DFT results

Compound & Symmetry & Case & observed & Functional & Result \\
\hline
Gd2Hf4O11 & C222 & - & - & r²SCAN & mass density 9.47 g/cc; ΔE vs. competing phases 102 meV per atom; cohesive energy 7.51 eV/atom \\
orthorhombic UO$_{3}$ & Pnma, no. 62 & - & UO3 (orthorhombic): density 7.29 g/cm³ & r²SCAN & mass density 8.50 g/cc; cohesive energy 6.71 eV/atom \\
rhombohedral NaCrSe$_{2}$ & R$\bar{3}$m, no. 166 & - & - & r²SCAN & mass density 4.67 g/cc; ΔE vs. competing phases -95 meV per atom; cohesive energy 3.51 eV/atom \\
trigonal Lu$_{4}$NH$_{4}$ & P$\bar{3}$m1, no. 164 & - & - & r2SCAN+rVV10 & mass density 10.26 g/cc; ΔE vs. competing phases 34 meV per atom; cohesive energy 4.58 eV/atom; D(E$_{F}$) 0.15 per eV per atom \\
Hf2Rh & I4/mcm & - & - & GGA-PBE & mass density 12.92 g/cc; cohesive energy 6.74 eV/atom; D(E$_{F}$) 1.33 per eV per atom \\
NbMo2ReTe8 & Pmm2 & - & - & rev-vdW-DF2 & mass density 8.07 g/cc; ΔE vs. competing phases 13 meV per atom \\
triclinic Fe(OH)$_{2}$Cl·H$_{2}$O & P1, no. 1 & - & - & r2SCAN+rVV10 & mass density 2.73 g/cc; ΔE vs. competing phases 44 meV per atom; cohesive energy 3.85 eV/atom \\
NdAuO2 & P63/mmc & - & - & r²SCAN & mass density 8.37 g/cc; ΔE vs. competing phases 80 meV per atom \\
tetragonal TlSb$_{4}$F$_{13}$ & I$\bar{4}$, no. 82 & - & - & r²SCAN & mass density 5.20 g/cc; ΔE vs. competing phases -8 meV per atom; cohesive energy 3.76 eV/atom \\
tetragonal RbBrCl & I4/mmm, no. 139 & - & - & r2SCAN+rVV10 & mass density 3.15 g/cc; cohesive energy 2.74 eV/atom \\
hexagonal Zr$_{5}$BSb$_{3}$ & P6$_{3}$/mcm, no. 193 & - & - & r²SCAN & mass density 7.64 g/cc; cohesive energy 5.59 eV/atom; D(E$_{F}$) 0.314 per eV per atom \\
tetragonal SrNb$_{4}$O$_{6}$ & P4/mmm, no. 123 & - & - & r²SCAN & mass density 6.52 g/cc; ΔE vs. competing phases 12 meV per atom; cohesive energy 6.69 eV/atom; D(E$_{F}$) 0.22 per eV per atom \\
trigonal ordered In$_{0.25}$Ga$_{0.75}$Se$_{0.25}$S$_{0.75}$ & P3m1, no. 156 & - & - & vdW-DF-cx & mass density 4.43 g/cc \\
tetragonal V$_{2}$Pt$_{3}$ & I4/mmm, no. 139 & - & - & r2SCAN+D4 & mass density 15.97 g/cc; ΔE vs. competing phases 20 meV per atom; D(E$_{F}$) 0.62 per eV per atom \\
ScAuSb & P63/mmc & - & - & r²SCAN & mass density 8.94 g/cc; ΔE vs. competing phases 58 meV per atom; cohesive energy 4.08 eV/atom; D(E$_{F}$) 0.07 per eV per atom \\
rhombohedral Ca$_{3}$Au$_{2}$ & R$\bar{3}$, no. 148 & - & - & GGA-PBE & mass density 6.04 g/cc; ΔE vs. competing phases -6 meV per atom; cohesive energy 3.09 eV/atom; D(E$_{F}$) 0.55 per eV per atom \\
tetragonal CaHg$_{2}$CdF$_{6}$ & P4/nmm, no. 129 & - & - & GGA-PBEsol & mass density 7.23 g/cc \\
rhombohedral K$_{3}$LiNiCl$_{6}$ & R$\bar{3}$m, no. 166 & - & - & r2SCAN+U+rVV10 & mass density 2.31 g/cc; ΔE vs. competing phases 48 meV per atom \\
tetragonal BaMgPb & P4/nmm, no. 129 & - & - & r2SCAN+rVV10 & mass density 6.09 g/cc; ΔE vs. competing phases -84 meV per atom; cohesive energy 3.03 eV/atom; D(E$_{F}$) 0.08 per eV per atom \\
trigonal AgHg$_{2}$SbF$_{6}$ & P$\bar{3}$1m, no. 162 & - & - & r2SCAN+rVV10 & mass density 7.93 g/cc; ΔE vs. competing phases 16 meV per atom; cohesive energy 3.10 eV/atom; D(E$_{F}$) 0.08 per eV per atom \\
orthorhombic BaGd$_{3}$O$_{4}$N & Cmc2$_{1}$, no. 36 & - & - & GGA-PBE & mass density 7.68 g/cc; ΔE vs. competing phases 29 meV per atom; cohesive energy 6.22 eV/atom \\
rhombohedral CaUO$_{4}$ & - & - & density 7.45 g/cm³ & r²SCAN & mass density 7.44 g/cc; ΔE vs. competing phases -127 meV per atom; cohesive energy 6.63 eV/atom \\
tetragonal SrLu$_{2}$BeO$_{5}$ & I4/mcm, no. 140 & NSP calculation & - & r²SCAN & mass density 8.64 g/cc; cohesive energy 6.62 eV/atom \\
orthorhombic KZnInBrCl$_{3}$ & Pnma, no. 62 & - & - & r²SCAN & mass density 3.10 g/cc; ΔE vs. competing phases 8 meV per atom; cohesive energy 2.89 eV/atom \\
orthorhombic LaAu$_{3}$CdIn$_{3}$ & Pmm2, no. 25 & - & - & r²SCAN & mass density 10.40 g/cc; cohesive energy 3.34 eV/atom; D(E$_{F}$) 0.424 per eV per atom \\
triclinic CsBiCoO$_{4}$ & P1, no. 1 & - & - & r2SCAN+U & mass density 5.26 g/cc; ΔE vs. competing phases 184 meV per atom \\
PbFCl-type SrFBr & - & - & a = 4.218, c = 7.337 Å (PbFCl type) & GGA-PBEsol & mass density 4.854 g/cc; mean nearest-neighbour distance 2.730 angstrom; lattice parameter a 4.185 angstrom; c-axis length 7.288 angstrom; average of the 13 shortest interatomic distances from the Br site 3.386 angstrom \\
monoclinic PbHfO$_{4}$ & Pc, no. 7 & - & - & r2SCAN+rVV10 & mass density 10.11 g/cc; ΔE vs. competing phases 34 meV per atom; cohesive energy 5.94 eV/atom \\
triclinic NaSb$_{5}$S$_{8}$ & P$\bar{1}$, no. 2 & - & - & r2SCAN+rVV10 & mass density 4.13 g/cc; cohesive energy 3.28 eV/atom \\
stannite Cu$_{2}$MgSnS$_{4}$ & - & - & - & r2SCAN+rVV10 & mass density 4.06 g/cc; ΔE vs. competing phases 29 meV per atom; cohesive energy 3.96 eV/atom \\
Ga3IrSe3 & R3m & - & - & r2SCAN+rVV10 & mass density 7.38 g/cc; ΔE vs. competing phases 101 meV per atom; cohesive energy 4.06 eV/atom \\
YRu5Si3B & P4/nmm & no spin & - & r²SCAN & mass density 8.11 g/cc; cohesive energy 6.14 eV/atom; D(E$_{F}$) 0.641 per eV per atom \\